Formula; Symmetry; Method; Theoretical excess of the least direct gap over the band gap by DD-RSH-CAM [eV]
chalcopyrite MgP2Sn; -; DD-RSH-CAM with spin-orbit coupling; 0.00
Sr3ZnNb2O9; P-3m1; DD-RSH-CAM with spin-orbit coupling; 0.28